{"compound": "Bi2As", "space_group": "Imma, No. 74", "system": "start: r²SCAN", "method": "G₀W₀@r2SCAN", "excited-electron lifetime at 2 eV from one-shot GW [fs]": 9.5, "single-shot GW inelastic MFP of excited electrons at 2 eV [nm]": 8.9, "G0W0 hole lifetime at 2 eV [fs]": 10.6, "hot-hole inelastic mean free path λh at 2 eV from one-shot GW [nm]": 7.0, "single-shot GW inelastic MFP of excited electrons at 5 eV [nm]": 1.7}
{"compound": "AgNi2S4", "space_group": "Fd-3m, No. 227", "method": "r2SCAN meta-GGA", "site-averaged Ni spin moment (incl. induced contributions) [Bohr magnetons]": 0.50}
{"compound": "BaO (100) [Fm-3m] covered by AlP (100) [F-43m]", "method": "r2SCAN+rVV10", "ideal work of separation (W_sep) [J m⁻²]": 1.65, "minimum interfacial distance [angstrom]": 1.78, "interface dipole barrier [eV]": 3.68}
{"compound": "ScAuIn", "space_group": "P-62m, No. 189", "system": "(10-10) face, 4.4-Å-thick slab", "method": "HSE06 hybrid DFT", "remark": "doubtful: it includes the strain energy of another functional's geometry", "specific surface energy [J m⁻²]": 1.25}